Computed values

* Pt₉CoSc₂ (P4/mmm): r²SCAN + spin-orbit coupling scandium orbital moment m_orb for S ∥ c 0.000 μ_B, Sc orbital moment for magnetization along the a axis 0.002 μ_B